Computed values

[r2SCAN+rVV10] amorphous Ta68Al32 oxide (remark: a learned potential made the glass; this method failed its lab check; its conductivities tend to be low): diffuson thermal conductivity (Allen-Feldman) at 300 K = 0.716 W/(m·K), α(300 K) = 0.320 mm²/s